Calculated properties

When Ga2O4Zn spinel is calculated with DFT (r2SCAN), the mean α_L (100 K) is 1.9 ppm/K, the mean α_L (200 K) is 5.0 ppm/K, the mean α_L (300 K) is 6.7 ppm/K, the mean α_L (400 K) is 7.6 ppm/K, the mean α_L (500 K) is 8.1 ppm/K and the mean α_L (700 K) is 8.5 ppm/K.
We ran DFT (r2SCAN) on Ru3Sn7 in Im-3m and found that its mean α_L (100 K) is 7.4 ppm/K, its mean α_L (200 K) is 9.5 ppm/K, its mean α_L (300 K) is 10.0 ppm/K, its mean α_L (400 K) is 10.2 ppm/K, its mean α_L (500 K) is 10.3 ppm/K and its mean α_L (700 K) is 10.4 ppm/K.